Computed values

zircon-type EuAsO4 by r²SCAN => electrons per atom (filled shells, As 4p) 1.2, band centre from the valence band top (filled shells, As 4p) -4.56 eV, electrons per atom (filled shells, O 2p) 4.9, band centre from the valence band top (filled shells, O 2p) -2.18 eV
Sn4Ag3CuLa2 (P-4m2) by r²SCAN => electrons per atom (filled shells, Ag 4d) 9.7, band centre from the Fermi level (filled shells, Ag 4d) -5.45 eV, electrons per atom (filled shells, Sn 5s) 1.5, band centre from the Fermi level (filled shells, Sn 5s) -7.52 eV, electrons per atom (filled shells, Sn 5p) 3.0, band centre from the Fermi level (filled shells, Sn 5p) -2.76 eV
Rb2CaInBr5 (Cmc21) by r2SCAN+rVV10 => electrons per atom (filled shells, Rb 4p) 6.0, band centre from the valence band top (filled shells, Rb 4p) -10.53 eV, electrons per atom (filled shells, In 5s) 1.9, band centre from the valence band top (filled shells, In 5s) -2.60 eV, electrons per atom (filled shells, In 5p) 0.9, electrons per atom (filled shells, Br 4p) 5.7
PrMoO4Br (P-1) by r²SCAN => electrons per atom (filled shells, Pr 5d) 1.2, band centre from the valence band top (filled shells, Pr 5d) -3.49 eV, electrons per atom (filled shells, Mo 4d) 3.4, band centre from the valence band top (filled shells, Mo 4d) -5.08 eV, electrons per atom (filled shells, O 2p) 4.7, band centre from the valence band top (filled shells, O 2p) -3.41 eV
YPtSn3 (Cmmm) by r²SCAN => electrons per atom (filled shells, Y 4d) 2.1, band centre from the Fermi level (filled shells, Y 4d) -2.36 eV, electrons per atom (filled shells, Pt 5d) 9.1, band centre from the Fermi level (filled shells, Pt 5d) -4.26 eV, electrons per atom (filled shells, Sn 5s) 1.4, band centre from the Fermi level (filled shells, Sn 5s) -8.17 eV
Y2GeS (I41/amd) by r²SCAN => electrons per atom (filled shells, Y 4d) 2.0, electrons per atom (filled shells, Ge 4s) 1.4, band centre from the Fermi level (filled shells, Ge 4s) -7.90 eV, electrons per atom (filled shells, Ge 4p) 3.2, band centre from the Fermi level (filled shells, Ge 4p) -1.42 eV, electrons per atom (filled shells, S 3p) 4.7
Ru5Nb2TaB2 (P4/mbm) by r²SCAN => electrons per atom (filled shells, B 2p) 2.4, band centre from the Fermi level (filled shells, B 2p) -4.71 eV
CsIn2Sn2Br7 (Imm2) by r2SCAN+rVV10 => electrons per atom (filled shells, Cs 5p) 6.0, band centre from the valence band top (filled shells, Cs 5p) -8.33 eV, electrons per atom (filled shells, In 5s) 1.8, band centre from the valence band top (filled shells, In 5s) -3.13 eV, electrons per atom (filled shells, In 5p) 0.9, electrons per atom (filled shells, Sn 5s) 1.8
Ag3As2Se4 (C2/c) by r²SCAN => electrons per atom (filled shells, Ag 4d) 9.8, band centre from the Fermi level (filled shells, Ag 4d) -4.00 eV, electrons per atom (filled shells, As 4s) 1.8, band centre from the Fermi level (filled shells, As 4s) -10.96 eV, electrons per atom (filled shells, As 4p) 3.0, electrons per atom (filled shells, Se 4p) 4.5
HgPbSrCl6 (P-31c) by r2SCAN+rVV10 => electrons per atom (filled shells, Pb 6s) 2.0, band centre from the valence band top (filled shells, Pb 6s) -6.00 eV, electrons per atom (filled shells, Pb 6p) 1.2, electrons per atom (filled shells, Hg 5d) 10, band centre from the valence band top (filled shells, Hg 5d) -5.44 eV, electrons per atom (filled shells, Cl 3p) 5.6
Ir5MnSc2B2 (P4/mbm) by r²SCAN => electrons per atom (filled shells, B 2p) 2.6, band centre from the Fermi level (filled shells, B 2p) -5.36 eV
Hf2Ni2AlBi (I-42d) by r²SCAN => electrons per atom (filled shells, Hf 5d) 3.1, band centre from the valence band top (filled shells, Hf 5d) -2.07 eV, electrons per atom (filled shells, Ni 3d) 8.8, band centre from the valence band top (filled shells, Ni 3d) -2.12 eV, electrons per atom (filled shells, Al 3p) 2.6, band centre from the valence band top (filled shells, Al 3p) -2.00 eV
Cs5IO6 (C2/m) by r²SCAN => electrons per atom (filled shells, Cs 5p) 5.9, band centre from the valence band top (filled shells, Cs 5p) -8.02 eV, electrons per atom (filled shells, I 5p) 1.5, band centre from the valence band top (filled shells, I 5p) -5.29 eV, electrons per atom (filled shells, O 2p) 5.2, band centre from the valence band top (filled shells, O 2p) -1.59 eV
C4H4CuIN2S (P-1) by r2SCAN+rVV10 => electrons per atom (filled shells, Cu 3d) 9.8, band centre from the valence band top (filled shells, Cu 3d) -1.44 eV, electrons per atom (filled shells, C 2p) 2.3, band centre from the valence band top (filled shells, C 2p) -6.94 eV, electrons per atom (filled shells, N 2p) 3.1, band centre from the valence band top (filled shells, N 2p) -6.93 eV
Ag3K3As2 (R-3m) by r2SCAN+rVV10 => electrons per atom (filled shells, As 4p) 4.4, band centre from the valence band top (filled shells, As 4p) -1.43 eV
C16H12I2MnN8 (C2/c) by r2SCAN+rVV10 => electrons per atom (filled shells, Mn 3d) 5.3, band centre from the valence band top (filled shells, Mn 3d) -2.14 eV, electrons per atom (filled shells, C 2p) 2.4, band centre from the valence band top (filled shells, C 2p) -6.26 eV, electrons per atom (filled shells, N 2p) 3.3, band centre from the valence band top (filled shells, N 2p) -4.92 eV
Br3AsF6 (P-1) by r2SCAN+rVV10 => electrons per atom (filled shells, F 2p) 5.5, band centre from the valence band top (filled shells, F 2p) -3.75 eV
BiSc4S2 (Cmcm) by r²SCAN => electrons per atom (filled shells, Sc 3d) 2.0, band centre from the Fermi level (filled shells, Sc 3d) -2.35 eV, electrons per atom (filled shells, Bi 6s) 1.6, band centre from the Fermi level (filled shells, Bi 6s) -11.61 eV, electrons per atom (filled shells, Bi 6p) 4.0, band centre from the Fermi level (filled shells, Bi 6p) -3.12 eV
V2FeGa (F-43m) by r²SCAN => electrons per atom (filled shells, V 3d) 4.0, band centre from the Fermi level (filled shells, V 3d) -1.76 eV, electrons per atom (filled shells, Fe 3d) 6.8, band centre from the Fermi level (filled shells, Fe 3d) -2.41 eV, electrons per atom (filled shells, Ga 4s) 1.2, band centre from the Fermi level (filled shells, Ga 4s) -7.57 eV
OsC4O4Cl2 (C2/c) by r2SCAN+rVV10 => electrons per atom (filled shells, Os 5d) 6.6, band centre from the valence band top (filled shells, Os 5d) -3.26 eV, electrons per atom (filled shells, C 2p) 2.1, band centre from the valence band top (filled shells, C 2p) -6.01 eV, electrons per atom (filled shells, O 2p) 4.3, band centre from the valence band top (filled shells, O 2p) -6.08 eV
EuZnAsF (P4/nmm) by r²SCAN => electrons per atom (filled shells, Eu 5d) 1.0, band centre from the valence band top (filled shells, Eu 5d) -5.37 eV, electrons per atom (filled shells, Eu 4f) 6.9, band centre from the valence band top (filled shells, Eu 4f) -0.11 eV, electrons per atom (filled shells, Zn 3d) 10, band centre from the valence band top (filled shells, Zn 3d) -8.39 eV
AgTl2KCl4 (Imma) by r2SCAN+rVV10 => electrons per atom (filled shells, K 3p) 6.0, band centre from the valence band top (filled shells, K 3p) -12.20 eV, electrons per atom (filled shells, Tl 6s) 1.9, band centre from the valence band top (filled shells, Tl 6s) -3.68 eV, electrons per atom (filled shells, Tl 6p) 0.8, electrons per atom (filled shells, Ag 4d) 9.9
SrAcPt2 (Amm2) by r²SCAN => electrons per atom (filled shells, Ac 6d) 2.2, band centre from the Fermi level (filled shells, Ac 6d) -2.93 eV, electrons per atom (filled shells, Ac 5f) 0.4, band centre from the Fermi level (filled shells, Ac 5f) -2.65 eV, electrons per atom (filled shells, Pt 5d) 9.2, band centre from the Fermi level (filled shells, Pt 5d) -3.00 eV
C7H6ClNS (P-1) by r2SCAN+rVV10 => electrons per atom (filled shells, S 3p) 4.4, band centre from the valence band top (filled shells, S 3p) -1.22 eV, electrons per atom (filled shells, Cl 3p) 5.1, band centre from the valence band top (filled shells, Cl 3p) -3.54 eV
Y4BS3 (Cmmm) by r²SCAN => electrons per atom (filled shells, Y 4d) 2.0, electrons per atom (filled shells, B 2p) 2.7, band centre from the Fermi level (filled shells, B 2p) -1.14 eV, electrons per atom (filled shells, S 3p) 4.7, band centre from the Fermi level (filled shells, S 3p) -4.89 eV
ZnO (P3m1) by r²SCAN => electrons per atom (filled shells, Zn 3d) 9.9, band centre from the valence band top (filled shells, Zn 3d) -4.63 eV, electrons per atom (filled shells, O 2p) 5.4, band centre from the valence band top (filled shells, O 2p) -3.14 eV
Ca3InN3 (Cmcm) by r²SCAN => electrons per atom (filled shells, In 5s) 1.0, band centre from the valence band top (filled shells, In 5s) -6.08 eV, electrons per atom (filled shells, In 5p) 1.3, band centre from the valence band top (filled shells, In 5p) -2.41 eV, electrons per atom (filled shells, N 2p) 4.6, band centre from the valence band top (filled shells, N 2p) -1.48 eV
HgC4N3H5Cl2 (P21/m) by r2SCAN+rVV10 => electrons per atom (filled shells, H 1s) 0.6, band centre from the valence band top (filled shells, H 1s) -6.59 eV, electrons per atom (filled shells, Cl 3p) 5.6, band centre from the valence band top (filled shells, Cl 3p) -2.02 eV
ε-NiIn (P6/mmm) by r²SCAN => electrons per atom (filled shells, Ni 3d) 8.9, band centre from the Fermi level (filled shells, Ni 3d) -1.79 eV, electrons per atom (filled shells, In 5s) 1.2, band centre from the Fermi level (filled shells, In 5s) -5.71 eV, electrons per atom (filled shells, In 5p) 2.1, band centre from the Fermi level (filled shells, In 5p) -3.39 eV
Ga2Ca5 (Ibam) by r²SCAN => electrons per atom (filled shells, Ga 4s) 1.6, band centre from the Fermi level (filled shells, Ga 4s) -5.63 eV, electrons per atom (filled shells, Ga 4p) 3.9, band centre from the Fermi level (filled shells, Ga 4p) -0.96 eV
GaNaK2P2 (Ibam) by r2SCAN+rVV10 => electrons per atom (filled shells, K 3p) 6.0, band centre from the valence band top (filled shells, K 3p) -14.46 eV, electrons per atom (filled shells, Ga 4s) 1.0, band centre from the valence band top (filled shells, Ga 4s) -6.46 eV, electrons per atom (filled shells, Ga 4p) 2.0, electrons per atom (filled shells, P 3p) 4.3
Sn2CuMg3Y3 (P-62m) by r²SCAN => electrons per atom (filled shells, Y 4d) 2.3, band centre from the Fermi level (filled shells, Y 4d) -1.90 eV, electrons per atom (filled shells, Cu 3d) 9.8, band centre from the Fermi level (filled shells, Cu 3d) -3.18 eV, electrons per atom (filled shells, Sn 5s) 1.4, band centre from the Fermi level (filled shells, Sn 5s) -7.87 eV